crystal & symmetry & functional & result \\
\hline
CsAgNiF5 & Imma & r2SCAN+U & Vzz at the Ni nucleus 0.51 ×10²¹ V/m²; quadrupole asymmetry parameter for nickel 0.82; absolute value of eQV_zz/h at the nickel nucleus 2.02 MHz; highest NQR transition frequency for Ni 1.12 MHz \\
C10H2I2O2S2 & P21/c & r2SCAN+rVV10 & Vzz at the I nucleus 120 ×10²¹ V/m²; quadrupole asymmetry parameter for iodine 0.11; absolute value of eQV_zz/h at the iodine nucleus 1996 MHz; highest NQR transition frequency for I 597 MHz \\
CaPdGa2Si & Cmcm & DFT (r2SCAN) & Vzz at the Ca nucleus -1.56 ×10²¹ V/m²; quadrupole asymmetry parameter for calcium 0.02; absolute value of eQV_zz/h at the calcium nucleus 1.54 MHz; highest NQR transition frequency for Ca 0.331 MHz; Vzz at the Pd nucleus 5.92 ×10²¹ V/m²; quadrupole asymmetry parameter for palladium 0.24 \\
CsGdSe4 & P4/nbm & r2SCAN+rVV10 & Vzz at the Cs nucleus -10.0 ×10²¹ V/m²; quadrupole asymmetry parameter for cesium 0.00; absolute value of eQV_zz/h at the cesium nucleus 0.833 MHz; highest NQR transition frequency for Cs 0.178 MHz; Vzz at the Gd nucleus 3.26 ×10²¹ V/m²; quadrupole asymmetry parameter for gadolinium 0.00 \\
RhZnAl4 & I41/amd & DFT (r2SCAN) & Vzz at the Al nucleus -1.69 ×10²¹ V/m²; quadrupole asymmetry parameter for aluminum 0.88; absolute value of eQV_zz/h at the aluminum nucleus 6.00 MHz; highest NQR transition frequency for Al 1.62 MHz \\
HfSnSe3 & Pnma & r2SCAN+rVV10 & Vzz at the Hf nucleus -4.75 ×10²¹ V/m²; quadrupole asymmetry parameter for hafnium 0.16; absolute value of eQV_zz/h at the hafnium nucleus 387 MHz; highest NQR transition frequency for Hf 82.8 MHz; Vzz at the Sn nucleus -10.7 ×10²¹ V/m²; quadrupole asymmetry parameter for tin 0.53 \\
Pb2NiPaS5 & Cmc21 & DFT (r2SCAN) & Vzz at the Ni nucleus 14.5 ×10²¹ V/m²; quadrupole asymmetry parameter for nickel 0.33; absolute value of eQV_zz/h at the nickel nucleus 56.8 MHz; highest NQR transition frequency for Ni 28.9 MHz \\
Sr4IrZn & C2/c & DFT (r2SCAN) & Vzz at the Zn nucleus 0.90 ×10²¹ V/m²; quadrupole asymmetry parameter for zinc 0.59; absolute value of eQV_zz/h at the zinc nucleus 2.65 MHz; highest NQR transition frequency for Zn 0.749 MHz \\
Sr2PtZn6 & P-3m1 & DFT (r2SCAN) & Vzz at the Sr nucleus 1.15 ×10²¹ V/m²; quadrupole asymmetry parameter for strontium 0.00; absolute value of eQV_zz/h at the strontium nucleus 8.50 MHz; highest NQR transition frequency for Sr 1.42 MHz; Vzz at the Zn nucleus -3.96 ×10²¹ V/m²; quadrupole asymmetry parameter for zinc 0.61 \\
Sc6NiRh5 & Immm & DFT (r2SCAN) & Vzz at the Ni nucleus -0.32 ×10²¹ V/m²; quadrupole asymmetry parameter for nickel 0.23; absolute value of eQV_zz/h at the nickel nucleus 1.25 MHz; highest NQR transition frequency for Ni 0.632 MHz \\
Rb3CeSb2Te6 & C2/m & r2SCAN+rVV10 & Vzz at the Sb nucleus -1.83 ×10²¹ V/m²; quadrupole asymmetry parameter for antimony 0.02; absolute value of eQV_zz/h at the antimony nucleus 24.1 MHz; highest NQR transition frequency for Sb 7.22 MHz \\
C8H7N3O3S & P-1 & r2SCAN+rVV10 & Vzz at the S nucleus 18.1 ×10²¹ V/m²; quadrupole asymmetry parameter for sulfur 0.86; absolute value of eQV_zz/h at the sulfur nucleus 30.3 MHz; highest NQR transition frequency for S 16.9 MHz \\